Computed values

Compound  Symmetry  System  Functional  Remark  Result
Ca6PtO8  Fm-3m  at 600 K  r²SCAN  -  κL 5.7 W/(m K); lattice thermal conductivity κ_pure of isotopically pure material 5.8 W/(m K); lattice contribution to the thermal conductivity with 100 nm grains 4.0 W/(m K); phononic thermal diffusivity 2.1 mm²/s; volumetric specific heat at constant volume 2.79 MJ/(m³ K); heat-capacity-weighted anharmonic linewidth-to-frequency ratio in percent 3.2
P63/mmc Ta3AlC2(0001) on Pm-3m NiAl(111)  -  -  r2SCAN+rVV10  -  work of separation per unit area 4.56 J/m²; minimum interfacial distance 2.41 Å; V_CPD 0.66 eV
neodymium pentaphosphate (NdP5O14)  No. 53  -  r2SCAN shifted to the HSE06 gap  4f levels left out  lowest photon energy with direct absorption coefficient α_dir ≥ 1 μm⁻¹ 8.12 eV; calculated optical absorption onset relative to Eg 0.62 eV; lowest photon energy with direct absorption coefficient α_dir ≥ 10 μm⁻¹ 8.59 eV; α_dir(589 nm) 0.00 per μm; ideal solar conversion efficiency of a 0.5 micron thick PV cell without phonon-assisted absorption 0.0 %
LaInSe2 (lanthanum indium selenide)  No. 38  -  PBEsol  doubtful: the k-mesh, or the interpolation on it, may be too coarse  mean linear thermal expansivity at 300 K 15.65 ppm/°C; mode-averaged Grüneisen parameter at T = 300 K 1.891
PdSbO4  No. 65  -  r²SCAN  -  rigidity modulus 65 GPa; Young's modulus 176 GPa
Li5Nb6O18 (lithium niobium oxide)  No. 1  -  HSE06  -  calculated band-gap energy 2.31 eV
Pd5Cu2Ag5  C2/m  -  r²SCAN  -  EFG tensor eigenvalue Vzz for Cu 0.96 ×10²¹ V/m²; electric field gradient asymmetry η at the copper nucleus 0.54; magnitude of the Cu quadrupole coupling constant 5.09 MHz; highest Cu NQR frequency 2.67 MHz
CsAuTe (cesium gold telluride)  No. 51  valence-band holes  r2SCAN + SOC  -  900 K Seebeck coefficient when doped to 1e+18 carriers per cubic centimeter 648 uV/K; 900 K Seebeck coefficient when doped to 1e+19 carriers per cubic centimeter 453 uV/K; 900 K Seebeck coefficient when doped to 1e+20 carriers per cubic centimeter 262 uV/K; 900 K Seebeck coefficient when doped to 1e+21 carriers per cubic centimeter 105 uV/K
Ca3Cr2Si3O12  No. 230  -  HSE06  -  calculated band-gap energy 5.37 eV
ScNiIrGa  I-4m2  -  r²SCAN  -  elastic constant C11 232 GPa; elastic constant C12 137 GPa; elastic constant C13 154 GPa; elastic constant C33 212 GPa; elastic constant C44 92.2 GPa; elastic constant C66 103 GPa
intermetallic Y3Sc2In3  No. 71  -  r²SCAN  -  average net Bader charge per Y atom 1.34 e; average net Bader charge per In atom -1.71 e
ordered Cu2MgSi0.5Ge0.5S4  No. 38  -  HSE06  -  calculated band-gap energy 2.34 eV
Y2Cu3Si (yttrium copper silicide)  No. 69  -  r²SCAN  -  DOS at EF 0.65 per eV per atom
Sr2Mn2OSe2F2  No. 139  opposite spins on successive (101) layers  HSE06  -  calculated min. direct gap 2.922 eV; maximum atom-resolved spin moment 4.433 μB
α-uranium oxytetrafluoride  -  -  r2SCAN shifted to the HSE06 gap + SOC  -  lowest photon energy with direct absorption coefficient α_dir ≥ 1 μm⁻¹ 4.40 eV; calculated optical absorption onset relative to Eg 0.07 eV; lowest photon energy with direct absorption coefficient α_dir ≥ 10 μm⁻¹ 5.49 eV; α_dir(589 nm) 0.00 per μm; ideal solar conversion efficiency of a 0.5 micron thick PV cell without phonon-assisted absorption 0.0 %
Ba2HFI2  No. 115  ε = +1.6% along [110], all other strain components zero  HSE06  -  calculated min. direct gap 4.493 eV
tetragonal cadmium silicon arsenide (110)/tetragonal magnesium germanium phosphide (110) heterojunction  -  -  r2SCAN+rVV10 with HSE06 band edges  not checked against measurements  VBO (film relative to the substrate) 0.65 eV; CBO (film relative to the substrate) 0.02 eV
Au5SbS4  No. 2  -  r2SCAN+rVV10  -  formation energy ΔEcp relative to the most competing phases 45 meV per atom; E_coh 3.50 eV/atom
intermetallic TaZn3  No. 221  -  r²SCAN  -  DOS at EF with SOC 0.29 per eV per atom; spin-orbit-corrected cohesive energy E_coh 3.09 eV/atom
intermetallic Ti3MoRh2  No. 123  -  PBEsol  -  intrinsic resistivity at 300 K 29.1 micro-ohm cm
intermetallic Y2NiZn  No. 123  -  r²SCAN  without LO-TO splitting  highest phonon wavenumber at q = 0 (without LO–TO splitting) 176 cm-1
BaSr2O3 (barium strontium oxide)  No. 12  -  r2SCAN+D4  -  energy relative to the ordered Immm structure -1.967 meV per atom
TaWS3Te  P3m1  +1% uniaxial strain along [1-100]  r2SCAN+D3(BJ)  -  minimum optical phonon frequency ω_min at the Γ point (imaginary modes negative) 23.05 cm-1
Pb2SiGe7  Imm2  -  PET-OMAD-S (machine-learned potential)  -  V/N 25.6 Å³/atom